Task: estimate the DFT (LDA) result for Ba1 Cu2 S4 Si1 in #121.
Answer: B<sub>0</sub> 74 GPa

Task: estimate the r2SCAN+rVV10 with HSE06 band edges result for Br on Se's site in InGeSe in R-3m (in the growth that favours it most).
Answer: defect formation energy at the valence band maximum (q = +1) 0.23 eV, defect formation energy at the valence band maximum (q = 0) 0.96 eV and defect formation energy at the valence band maximum (q = -1) 2.18 eV

Task: estimate the PBEsol+D3 result for Cd4Zn4Se7Te in Pmm2 (+4.5% shear strain between [001] and [100]).
Answer: calculated VBM–CBM gap 0.62 eV

Q: What does MACE-MPA-0 (machine-learned potential) give for Cd6 Se5 Te1 in #1?
A: The volume is 27.5 Å3/atom.

Q: What does hybrid DFT (HSE06) give for a pair made of a substitutional magnesium dopant and the carbon self-interstitial (Mg<sub>C</sub>–C<sub>i</sub>) in diamond (C) (remark: shallow levels aren't counted)?
A: The lowest charge at which the defect is stable is -2 e.

Q: What does DFT (r2SCAN) give for a (100) slab of purple plague (AuAl<sub>2</sub>) (top layer Au, then 2 Al)?
A: The WF is 4.32 eV.

Task: estimate the r2SCAN shifted to the HSE06 gap result for Ba2 K1 Nb3 O10 in #123.
Answer: n(0) 2.05, ion-clamped dielectric constant 4.22, refractive index n (λ = 589 nm) 2.11, Δn(λ → ∞) 0.022, birefringence value (Δn) at λ = 589 nm 0.011 and ν<sub>d</sub> 24

Task: estimate the r2SCAN+rVV10 with HSE06 band edges result for N on Si's site in Al2SiTe in I-42d (remark: further charges may be stable).
Answer: free-to-bound emission linewidth at 300 K (hole capture in charge state -1) 0.37 eV

Q: What does r2SCAN+rVV10 give for Ce2 Cs3 Te6 Tl1 in #12?
A: The minimum Ce–Te interatomic distance is 3.10 angstrom, the minimum Tl–Te interatomic distance is 3.36 angstrom and the minimum Cs–Te interatomic distance is 3.68 angstrom.

Task: estimate the HSE06 + SOC result for holes in BaInTaO5 in C2/c.
Answer: (S²σ/τ)_max at T = 300 K 11 ×10¹⁰ W/(m K² s), (S²σ/τ)_max at T = 600 K 17 ×10¹⁰ W/(m K² s) and (S²σ/τ)_max at T = 900 K 19 ×10¹⁰ W/(m K² s)

Q: What does r2SCAN+U+rVV10 give for Ag1 Br6 Cs1 V1 in #5?
A: The E_above_hull is 89 meV per atom and the density is 3.95 g/cm^3.

Q: What does LAK give for B4 Tb1 in #127?
A: The lattice parameter along the a axis is 7.130 angstrom and the c-axis length is 4.043 angstrom.
In the lab, it shows a = 7.118, c = 4.029 Å (tetragonal).

Q: What does DFT (r2SCAN) give for Ni4 Sn12 Y1 in #204?
A: The E<sub>form</sub> is -0.15 eV/atom.

Task: estimate the hybrid DFT (HSE06) result for a (001)-oriented Au1 Cu1 F4 surface in #2 (top layer Au, then F, from the bulk band edges).
Answer: E<sub>vac</sub> − E<sub>CBM</sub> 5.75 eV

Task: estimate the r2SCAN with HSE06 band edges result for an antimony dopant on a tin site (Sb<sub>Sn</sub>) in ordered Sn<sub>0.875</sub>Ge<sub>0.125</sub>O<sub>2</sub> in #71 (at (0, 0, 0), Wyckoff 2a) (remark: further charges may be stable).
Answer: transition level ε(+/0) measured from the VBM 2.81 eV and donor ionization energy (+/0) 0.02 eV

Q: What does DFT (r2SCAN) give for Pt9 Sb1 Sn2 in #123?
A: The reflectance at 450 nm is 59 %, the reflectance at 550 nm is 63 %, the reflectance at 633 nm is 59 % and the reflectance at 650 nm is 59 %.

Task: estimate the DFT (r2SCAN) result for K1 Mn1 S3 Sc1 in #63.
Answer: minimum Mn–S interatomic distance 2.32 angstrom, minimum Sc–S interatomic distance 2.62 angstrom and minimum K–S interatomic distance 3.21 angstrom

Q: What does DFT (r2SCAN) give for Cu1 Ga1 S1 Se1 in #9?
A: The magnetic moment per atom is 0.00 μB/atom.

Task: estimate the DFT (r2SCAN) result for Al18 Mg3 Ta2 in #227.
Answer: minimum Ta–Al interatomic distance 2.61 angstrom, closest Al–Al contact distance 2.72 angstrom, minimum Mg–Al interatomic distance 3.13 angstrom and closest Mg–Mg contact distance 3.19 angstrom

Q: What does DFT (r2SCAN) give for Al1 Ta1 in #187?
A: The volume is 17.0 Å3/atom.

Task: estimate the DFT (LDA) result for Cd3 Hg1 Se2 Te2 in #38 (remark: doubtful: it includes the strain energy of another functional's geometry).
Answer: E<sub>form</sub> -0.35 eV/atom

Q: What does r2SCAN+rVV10 give for ZnCN3H6I3 in P1?
A: The modulus of rigidity (G) is 4.8 GPa, the Young's modulus E is 12.9 GPa, the negative ratio of transverse to axial strain is 0.33, the density is 3.38 g/cm^3, the inverse volume compressibility is 11.9 GPa and the universal anisotropy index A^U is 1.8.

Task: estimate the r2SCAN+U result for Mg1 O8 V4 in #2.
Answer: energy to create one oxygen vacancy on a crystal facet 4.69 eV

Q: What does DFT (r2SCAN) give for β-SnWO<sub>4</sub>?
A: The calculated spin-orbit-corrected direct band-gap energy is 3.80 eV.
Measurements on SnWO4 (P213) find an optical gap of 2.91 eV (β, powder, microcubes).